DFT results

| Compound | Symmetry | Theory | Result | experiment |
|---|---|---|---|---|
| Ni3Si | Pm-3m | DFT-r2SCAN | r2SCAN full-QHA average linear CTE at 300 K 11.8 ×10⁻⁶ K⁻¹; percentage of the positive CTE contribution offset by negative-Grüneisen modes at 300 K (r2SCAN) 0.00 %; Young's modulus times the square of the r2SCAN mean linear thermal expansion coefficient at 300 K 37.3 J/(m³ K²) | linear thermal expansion coefficient = 9 10⁻⁶/K (300 K) |
| ScGe3 | Cmcm | DFT-r2SCAN | r2SCAN full-QHA average linear CTE at 300 K 15.5 ×10⁻⁶ K⁻¹; percentage of the positive CTE contribution offset by negative-Grüneisen modes at 300 K (r2SCAN) 0.00 % | - |